{"compound": "C₁₈H₁₈AuN₆NaO₂S₆", "space_group": "No. 2", "method": "r2SCAN with spin–orbit coupling", "valence-band spin-splitting energy [meV]": 0.00, "k-linear spin-splitting coefficient of the valence band [eV Å]": 0.00, "energy separation of the spin-split conduction bands [meV]": 0.00, "conduction-band spin-splitting coefficient α [eV Å]": 0.00}
{"compound": "K3Na3MnI8", "space_group": "R-3m", "method": "r2SCAN+U+rVV10", "size of the Na NMR quadrupolar coupling CQ [MHz]": 0.440, "maximum sodium nuclear quadrupole resonance (NQR) frequency [MHz]": 0.227, "Mn-site Vzz [×10²¹ V/m²]": 0.27, "η of the EFG at Mn": 0.00, "size of the Mn NMR quadrupolar coupling CQ [MHz]": 2.15, "maximum manganese nuclear quadrupole resonance (NQR) frequency [MHz]": 0.645}
{"compound": "CaAuGaO₄", "space_group": "No. 15", "method": "r2SCAN meta-GGA", "E_f [eV/atom]": -1.81}
{"compound": "MgAu/InAlAs₂(110)", "method": "r2SCAN with HSE06 band edges", "remark": "this method failed its lab check", "barrier height ΦBn [eV]": 0.65, "barrier height ΦBp [eV]": 0.71}
{"compound": "powellite (CaMoO₄)", "system": "Mn-for-Mo substitution, at the chemical potential limit most favorable to the defect", "method": "r2SCAN with HSE06 band edges", "remark": "further charges may be stable", "formation energy with the Fermi level at midgap [eV]": 1.65}
{"compound": "NaInSe2", "space_group": "R-3m", "system": "holes", "method": "HSE06 with spin–orbit coupling", "900 K Seebeck coefficient when doped to 1e+18 carriers per cubic centimeter [μV K⁻¹]": 792, "900 K Seebeck coefficient when doped to 1e+19 carriers per cubic centimeter [μV K⁻¹]": 593, "900 K Seebeck coefficient when doped to 1e+20 carriers per cubic centimeter [μV K⁻¹]": 396, "900 K Seebeck coefficient when doped to 1e+21 carriers per cubic centimeter [μV K⁻¹]": 203}
{"compound": "RbMgH₃", "space_group": "No. 166", "method": "HSE06 hybrid DFT", "calculated E_gap [eV]": 3.83}
{"compound": "amorphous Al0.9Ga0.1O1.5 on GaN", "method": "r2SCAN with hybrid band edges", "remark": "a learned potential made the glass", "valence band offset (barrier for holes from GaN into Al₀.₉Ga₀.₁O₁.₅) [eV]": 1.305}
{"compound": "ordered Mg₀.₅Zn₀.₅Te₀.₅Se₀.₅", "space_group": "No. 160", "method": "r2SCAN+rVV10", "second-order elastic constant C11 [GPa]": 86.1, "second-order elastic constant C12 [GPa]": 38.1, "second-order elastic constant C13 [GPa]": 30.7, "second-order elastic constant C33 [GPa]": 85.0, "second-order elastic constant C44 [GPa]": 15.9, "second-order elastic constant C14 [GPa]": -7.0}
{"compound": "Hf₂V₂C₃", "space_group": "No. 139", "method": "DFT (PBEsol)", "cell volume per atom [Å^3/atom]": 11.9}
{"compound": "Au₄Al₃", "space_group": "No. 139", "method": "r2SCAN meta-GGA", "density of states at the Fermi energy including spin-orbit interaction [per eV per atom]": 0.15}
{"compound": "cubic ZrRu(110)/cubic LaCd(110) stack", "method": "r2SCAN+rVV10", "ideal work of separation [J m⁻²]": 2.69, "d_min (film–substrate) [Å]": 2.66, "V_CPD [eV]": 0.98}
{"compound": "Sr₅InAl₅", "space_group": "No. 187", "method": "r2SCAN meta-GGA", "bare conduction-electron plasma energy Ep [eV]": 2.46, "minimum principal-axis bare plasma energy ħω_p,min [eV]": 2.38, "lowest plasmon energy [eV]": 11.06, "−ε1/ε2 at 633 nm": 0.03, "αs (opaque sample) [%]": 44, "luminous transmittance of a 10 nm thick film [%]": 28}
{"compound": "Ca4HoO(BO3)3", "space_group": "Cm", "method": "r2SCAN meta-GGA", "remark": "signs depend on the cell's orientation", "piezoelectric constant d31 [pC/N]": 2.4, "piezoelectric constant d32 [pC/N]": 3.4, "piezoelectric constant d33 [pC/N]": -3.6, "piezoelectric constant d35 [pC/N]": -2.6}
{"compound": "Ba₂In₃Si", "space_group": "No. 38", "method": "PET-OMat-S (machine-learned potential)", "cell volume per atom [Å^3/atom]": 34.1}
{"compound": "Ga0.8125Al0.1875N/Ga0.6875Al0.3125N, coherently strained to (101̄0)-oriented Ga0.8125Al0.1875N", "method": "HSE06 with spin–orbit coupling", "ΔEc (Ga0.6875Al0.3125N relative to Ga0.8125Al0.1875N) [eV]": 0.120, "calculated band gap Eg of Ga0.8125Al0.1875N [eV]": 3.62, "calculated band gap Eg of Ga0.6875Al0.3125N [eV]": 3.82}